crystal  space group  case  theory  maximum p-type thermoelectric figure of merit at 900 K (κ_L scaled from 300 K)
BaMg2Bi2  P-3m1, no. 164  temperature: 300  derived from AMSET without the carriers' screening of phonons (r2SCAN's bands fitted to HSE06's, with spin-orbit coupling), and from the phonons' Boltzmann equation (r2SCAN)  0.53